(110)-oriented cubic lanthanum oxide surface (Ia3̄, No. 206), LaO₂-terminated, with O beneath, from the bulk band edges by HSE06 hybrid DFT => E_vac − E_CBM 0.2 eV [experiment: La2O3 (P-3m1): surface electron affinity 1.9 eV]
hexagonal diamond Sn (P63/mmc), -1% biaxial strain in the (0001) plane by DFT (PBEsol) => lowest zone-center optical phonon frequency (negative if imaginary) 25.88 cm⁻¹
Co2Ni13 (P-1) by r2SCAN meta-GGA => compression modulus 220 GPa
a-S₃₈Ge₃₇Sb₂₅ by r²SCAN with HSE06's shift (remark: a learned potential made the glass) => refractive index at a wavelength of 1550 nm 3.800
B2 CdDy by r2SCAN meta-GGA (remark: metallic, and in good metals electrons carry most of the heat) => carrier thermal conductivity at 300 K according to the Wiedemann–Franz law 20 W/m-K, K/G 2.15, vl 3.39 km/s, transverse speed of sound 1.82 km/s, average sound velocity 2.03 km/s, Debye temp. 205 K, minimum lattice contribution to the thermal conductivity 0.45 W/m-K
Zr3GeO8 (I-42m), holes by r²SCAN+SOC => Seebeck coefficient α for a doping density of 1e+18/cm³ at 300 K 697 μV/K, Seebeck coefficient α for a doping density of 1e+19/cm³ at 300 K 499 μV/K, Seebeck coefficient α for a doping density of 1e+20/cm³ at 300 K 308 μV/K, Seebeck coefficient α for a doping density of 1e+21/cm³ at 300 K 157 μV/K
Al₃Pd₂Ca (Cmcm, No. 63) by r2SCAN meta-GGA => interband imaginary permittivity ε″ at 3 eV 12, interband imaginary permittivity ε″ at 5 eV 6.4
K₂PF₈ (C2/m, No. 12) by r2SCAN meta-GGA => electron density-of-states effective mass 22 mₑ, Nc at 300 K 2.6e+21 per cm³, separation between the lowest conduction band and the next one of the same spin 4.95 eV, ΔE from CBM to opposite-spin CBM 4.96 eV, hole DOS effective mass 26 mₑ, NV (300 K) 3.4e+21 per cm³
C₁₀H₁₃NO₅ (P1̄, No. 2) by HSE06 hybrid DFT => calculated smallest valence-to-conduction band separation at the same k-point 3.49 eV, calculated fundamental gap including spin–orbit effects 3.39 eV
SnSbBS4 (P21), holes by HSE06+SOC => maximum power factor divided by relaxation time at 300 K 7.7 ×10¹⁰ W/(m K² s), maximum power factor divided by relaxation time at 600 K 15 ×10¹⁰ W/(m K² s), maximum power factor divided by relaxation time at 900 K 21 ×10¹⁰ W/(m K² s)
Al4P2AsSb (I-4) by DFT (PBEsol) => C33 107.7 GPa, C44 50.84 GPa, highest Gamma-point phonon wavenumber of the calculated cell 419.9 cm⁻¹, νH 0.274, estimated Vickers hardness (empirical correlation) 5.907 GPa, longitudinal acoustic velocity (polycrystalline average) 6.154 km/s
AlBiBa₂Te₅ (Cmc2₁, No. 36) by r²SCAN+rVV10 (remark: without LO-TO splitting) => highest optical phonon frequency at Γ 341 cm⁻¹
ordered In₀.₂Ga₀.₈P (R3m, No. 160) by DFT (PBEsol) => electron band mass 0.13 mₑ
In₃SbS₆ (P2₁/m, No. 11), free holes by HSE06+SOC => Seebeck coefficient α for a doping density of 1e+18/cm³ at 300 K 624 μV/K, Seebeck coefficient α for a doping density of 1e+19/cm³ at 300 K 426 μV/K, Seebeck coefficient α for a doping density of 1e+20/cm³ at 300 K 231 μV/K, Seebeck coefficient α for a doping density of 1e+21/cm³ at 300 K 67 μV/K
In₃AgSr₄ (P4/mmm, No. 123) by r2SCAN meta-GGA => absorption cross section per unit volume of a small sphere in water from 400 to 700 nm 33 μm²/μm³, absorption cross section per unit volume of a small sphere in water from 700 to 1350 nm 6.5 μm²/μm³
Ni2Cu3In (P6/mmm) by r2SCAN meta-GGA => mean atomic volume 13 A^3/atom